DFT results

Task: estimate the rSCAN result for Ag₃YP [P4mm, #99].
Answer: cell volume V 98.49 Å³ and number of atoms in the cell 5

Task: estimate the DFT (PBEsol) result for Hf₃Ta₅C₈ [R-3m, #166].
Answer: unit cell volume (hexagonal axes) 545.8 Å³ and number of formula units Z 3

Task: estimate the r2SCAN meta-GGA result for AlOCl [Pmmn, #59].
Answer: unit cell volume (Z = 2) 92.16 Å³ and volume per atom 15.36 Å³

Task: estimate the MACE-MPA-0+D3(BJ) (machine-learned potential) result for ScSb₃Ga₄O₁₂ [P2, #3].
Answer: volume of the unit cell (Z = 1) 262.7 Å³

Task: estimate the PET-OMAD-S (machine-learned potential) result for AuPd2In [P4/mmm].
Answer: volume of the conventional unit cell 64.81 Å³ and number of formula units Z 1

Q: What does revTPSS give for rock salt BiEr?
A: The unit-cell volume is 239.3 Å³ and the number of atoms in the cell is 8.

Q: What does BLYP give for RbCl [R3m, #160]?
A: The unit cell volume (hexagonal axes) is 476.3 Å³, the number of atoms in the cell is 12 and the volume per atom is 39.69 Å³.

Q: What does BEEF-vdW give for Pd₆LaCa [P4/mmm, #123]?
A: The volume of the conventional unit cell is 302.4 Å³ and the number of atoms in the cell is 16.

Q: What does r2SCAN+rVV10 give for NbOF₃ [Cmcm, #63]?
A: The cell volume (Z = 4) is 256.2 Å³ and the volume per atom is 12.81 Å³.

Q: What does MACE-MPA-0+D3(BJ) (machine-learned potential) give for AgYOSe [I4₁md, #109]?
A: The unit-cell volume (Z = 4) is 300.4 Å³.

Task: estimate the DFT-LDA result for HfZrO4 [I-4m2].
Answer: unit cell volume 163.7 Å³ and number of atoms in the cell 12

Task: estimate the DFT (PBEsol) result for ZnNiY₂ [P2₁/m, #11].
Answer: volume of the conventional unit cell (Z = 2) 166.0 Å³

Task: estimate the r2SCAN meta-GGA result for SnSi₁₁ [C2, #5].
Answer: conventional cell volume (Z = 2) 507.0 Å³ and volume per atom 21.13 Å³

Task: estimate the r2SCAN meta-GGA result for InCdTlI₂Br₄ [C2, #5].
Answer: cell volume 671.0 Å³ and number of formula units Z 2

Q: What does HSE06 hybrid DFT give for Li₃PO₂F₄ [P-42₁m, #113]?
A: The unit cell volume is 248.4 Å³, the number of atoms in the cell is 20 and the volume per atom is 12.42 Å³.

Q: What does r2SCAN meta-GGA give for PdSrCsF₆ [Imma, #74]?
A: The unit-cell volume is 659.9 Å³ and the number of formula units Z is 4.